Computed values

r2SCAN predicts that SrBr2 (space group Pnma) has a volume of the conventional unit cell (Z = 4) of 421.9 Å³ and a volume per atom of 35.16 Å³.
optB88-vdW predicts that ordered ReS0.25Te1.75 (space group Cm) has a unit-cell volume of 612.5 Å³ and a number of atoms in the cell of 24.
PBE predicts that AlTlH4 (space group P4/mmm) has a volume of the unit cell (6 atoms) of 74.21 Å³.
r2SCAN+rVV10 predicts that FeCrB2O6 (space group R-3) has a unit-cell volume (hexagonal axes, Z = 3) of 261.6 Å³.